Simulation summary

## PdNiCu$_2$ (R$\bar{3}$m), (11$\bar{2}$0) surface plane, 3.9 Å film
PBEsol+DMFT results
electronic specific-heat coefficient γ: 24.752 mJ/(mol K²)

## Al2AsP (I-42d)
r2SCAN meta-GGA results
S$_{vib}$(50 K): 6.0 J/(mol K)
S$_{vib}$(100 K): 24.0 J/(mol K)
S$_{vib}$(200 K): 62.4 J/(mol K)
S$_{vib}$(298 K): 93.6 J/(mol K)
S$_{vib}$(600 K): 157.6 J/(mol K)
S$_{vib}$(1000 K): 207.2 J/(mol K)

## CeNiIn (P$\bar{6}$2m), element: Ni
PBEsol, harmonic results
ω$_{upper}$/ω$_{lower}$ for the first phonon band gap (PBEsol, 1 if none): 1.23
ZPE (PBEsol): 22.5 meV atom⁻¹
phonon entropy at 298 K calculated with the PBEsol functional: 121.5 J/(mol K)
average Ni vibrational frequency (PBEsol): 131 1/cm
PBEsol average force constant of nickel: 65 N/m
1D u$_{rms}$ (Ni, 0 K, PBEsol): 0.0496 Å

## EuIn2Pb (P4/mmm)
r2SCAN meta-GGA results
convex hull distance ΔE$_{hull}$: 10 meV atom⁻¹
crystal binding energy relative to isolated atoms: 2.93 eV atom⁻¹
electronic DOS g(E$_F$): 0.55 per eV per atom
bare electronic specific heat coefficient γ: 5.24 mJ/(mol K²)
crystal density: 8.92 g/cc
formation energy with SOC: -0.495 eV atom⁻¹

## Ti$_4$NbAl (P2$_1$/m)
r2SCAN, quasi-harmonic to first order, at constant pressure, with the electrons' part, if any results
C$_p$(300 K) from r2SCAN: 143.4 J/(mol K)

## CrO$_2$ (chromium(IV) oxide) (Pa$\bar{3}$)
PBEsol+DMFT results
electronic specific-heat coefficient γ: 8.067 mJ/(mol K²)
experiment: CrO2 (P42/mnm): Sommerfeld coefficient = 2.499 mJ/(mol K²) (fit including T^3/2 magnon term, specific heat)

## Ba$_2$Mg$_2$As$_2$O (P6$_3$/mmc)
r2SCAN+rVV10 results
heat capacity C$_v$ at 50 K: 53.2 J/(mol K)
heat capacity C$_v$ at 100 K: 102.9 J/(mol K)
heat capacity C$_v$ at 200 K: 144.9 J/(mol K)
heat capacity C$_v$ at 298 K: 159.6 J/(mol K)
heat capacity C$_v$ at 600 K: 170.1 J/(mol K)
heat capacity C$_v$ at 1000 K: 172.9 J/(mol K)

## Zr$_3$Ti (Cmcm)
r2SCAN meta-GGA results
convex hull distance ΔE$_{hull}$: 63 meV atom⁻¹
crystal binding energy relative to isolated atoms: 5.38 eV atom⁻¹
electronic DOS g(E$_F$): 0.81 per eV per atom
bare electronic specific heat coefficient γ: 7.60 mJ/(mol K²)
crystal density: 6.06 g/cc

## KMg$_4$Mn$_6$O$_{15}$ (Im$\bar{3}$m)
r2SCAN+U results
convex hull distance ΔE$_{hull}$: 0.0 meV atom⁻¹
electronic DOS g(E$_F$): 0.04 per eV per atom
bare electronic specific heat coefficient γ: 2.9 mJ/(mol K²)
crystal density: 4.14 g/cc

## YRhTeO$_6$ (P$\bar{3}$1c)
r2SCAN meta-GGA results
heat capacity C$_v$ at 50 K: 19.8 J/(mol K)
heat capacity C$_v$ at 100 K: 60.3 J/(mol K)
heat capacity C$_v$ at 200 K: 125.1 J/(mol K)
heat capacity C$_v$ at 298 K: 164.7 J/(mol K)
heat capacity C$_v$ at 600 K: 206.1 J/(mol K)
heat capacity C$_v$ at 1000 K: 217.8 J/(mol K)

## LaMg5Sb4 (P-3m1)
r2SCAN+rVV10 results
convex hull distance ΔE$_{hull}$: 2 meV atom⁻¹
crystal binding energy relative to isolated atoms: 3.12 eV atom⁻¹
electronic DOS g(E$_F$): 0.25 per eV per atom
bare electronic specific heat coefficient γ: 5.8 mJ/(mol K²)
crystal density: 4.53 g/cc
formation energy with SOC: -0.671 eV atom⁻¹

## amorphous Si$_{0.9}$B$_{0.1}$O$_{1.807}$N$_{0.095}$
r2SCAN+rVV10 results
remark: a learned potential made the glass
S$_{vib}$(300 K): 1.62 k_B per atom
energy of zero-point motion: 108 meV atom⁻¹

## EuIr$_2$P$_2$ (P3$_2$21)
r2SCAN meta-GGA results
S$_{vib}$(50 K): 18.5 J/(mol K)
S$_{vib}$(100 K): 55.0 J/(mol K)
S$_{vib}$(200 K): 113.5 J/(mol K)
S$_{vib}$(298 K): 155.5 J/(mol K)
S$_{vib}$(600 K): 237.5 J/(mol K)
S$_{vib}$(1000 K): 300.0 J/(mol K)

## YOsRhSi2 (I-4m2)
r2SCAN meta-GGA results
convex hull distance ΔE$_{hull}$: 0.0 meV atom⁻¹
crystal binding energy relative to isolated atoms: 6.42 eV atom⁻¹
electronic DOS g(E$_F$): 0.31 per eV per atom
bare electronic specific heat coefficient γ: 3.60 mJ/(mol K²)
crystal density: 8.83 g/cc
formation energy with SOC: -1.008 eV atom⁻¹

## Tl$_2$BaNp$_3$O$_{12}$ (R$\bar{3}$m)
r2SCAN meta-GGA results
convex hull distance ΔE$_{hull}$: 85 meV atom⁻¹
crystal binding energy relative to isolated atoms: 5.52 eV atom⁻¹
electronic DOS g(E$_F$): 0.60 per eV per atom
bare electronic specific heat coefficient γ: 25.4 mJ/(mol K²)
crystal density: 7.53 g/cc
formation energy with SOC: -2.584 eV atom⁻¹

## LaBiCu$_2$O$_2$S$_2$ (P4mm)
r2SCAN meta-GGA results
heat capacity C$_v$ at 50 K: 64.0 J/(mol K)
heat capacity C$_v$ at 100 K: 114.4 J/(mol K)
heat capacity C$_v$ at 200 K: 163.2 J/(mol K)
heat capacity C$_v$ at 298 K: 180.8 J/(mol K)
heat capacity C$_v$ at 600 K: 194.4 J/(mol K)
heat capacity C$_v$ at 1000 K: 197.6 J/(mol K)